Task: estimate the r2SCAN, Reuss's bound at 300 K result for Al2Ge2O7 (C2/c).
Answer: Reuss bulk modulus at 300 K by r2SCAN 114.4 GPa

Task: estimate the r2SCAN, Reuss's bound at 300 K result for CrMnSi2 (P21).
Answer: Reuss bulk modulus at 300 K by r2SCAN 180.2 GPa